Computed values

Ag2Al2TeSe3 (space group C2), Mg_Al, at the chemical potential limit most favorable to the defect / r2SCAN+rVV10 with HSE06 band edges / defect formation energy at the valence band maximum (q = 0) 1.54 eV / defect formation energy at the valence band maximum (q = -1) 1.68 eV
Cu3PSe4 (space group I-42m), As_Se, at the chemical potential limit most favorable to the defect / r2SCAN with HSE06 band edges / defect formation energy at the valence band maximum (q = 0) 1.15 eV / defect formation energy at the valence band maximum (q = -1) 1.37 eV
hexagonal La2O3 (space group P-3m1), Ti on La's site, in the growth that favours it most / r2SCAN with HSE06 band edges / defect formation energy at the valence band maximum (q = -1) 6.38 eV / defect formation energy at the valence band maximum (q = -2) 11.19 eV / defect formation energy at the valence band maximum (q = -3) 16.33 eV
chalcopyrite CuGaTe2, V_Te, at the chemical potential limit most favorable to the defect / r2SCAN+rVV10 with HSE06 band edges (remark: further charges may be stable) / defect formation energy at the valence band maximum (q = +2) 2.47 eV / defect formation energy at the valence band maximum (q = -2) 3.78 eV
BaB2Se6 (space group Cmce), F on Se's site, site 16g at 0.21 0.19 0.59, in the growth that favours it most / r2SCAN with HSE06 band edges / defect formation energy at the valence band maximum (q = +1) 0.79 eV / defect formation energy at the valence band maximum (q = 0) 1.56 eV / defect formation energy at the valence band maximum (q = -1) 2.40 eV
AgMg2GaS4 (space group I-42m), Mn_Mg, at the chemical potential limit most favorable to the defect / r2SCAN with HSE06 band edges / defect formation energy at the valence band maximum (q = -1) 3.77 eV
K2CdO2 (space group Pbcn), F_O, at the chemical potential limit most favorable to the defect / r2SCAN with HSE06 band edges (remark: further charges may be stable) / defect formation energy at the valence band maximum (q = +1) -0.93 eV / defect formation energy at the valence band maximum (q = -1) 4.35 eV
3R-CuInO2, C_O, at the chemical potential limit most favorable to the defect / r2SCAN with HSE06 band edges / defect formation energy at the valence band maximum (q = -2) 9.73 eV
Zn2GeSiN4 (space group I-4), V_Ge, equilibrated with the crystal's decomposition phases / r2SCAN with HSE06 band edges (remark: further charges may be stable) / defect formation energy at the valence band maximum (q = +4) 3.08 eV / defect formation energy at the valence band maximum (q = +3) 3.77 eV / defect formation energy at the valence band maximum (q = +2) 4.77 eV / defect formation energy at the valence band maximum (q = +1) 6.56 eV / defect formation energy at the valence band maximum (q = 0) 8.02 eV / defect formation energy at the valence band maximum (q = -1) 9.91 eV
double perovskite Sr2ScSbO6 (space group P21/c), Mg_Sc, at the chemical potential limit most favorable to the defect / r2SCAN with HSE06 band edges / defect formation energy at the valence band maximum (q = +1) 0.65 eV / defect formation energy at the valence band maximum (q = -1) 1.71 eV
MgCd2ZnO4 (space group Imma), interstitial H, in the growth that favours it most / r2SCAN with HSE06 band edges / defect formation energy at the valence band maximum (q = +1) -0.73 eV / defect formation energy at the valence band maximum (q = 0) 1.18 eV
Ba3ZnPtO6 (space group R-3c), Pt on Zn's site, in the growth that favours it most / r2SCAN with HSE06 band edges / defect formation energy at the valence band maximum (q = -1) 3.46 eV / defect formation energy at the valence band maximum (q = -2) 6.65 eV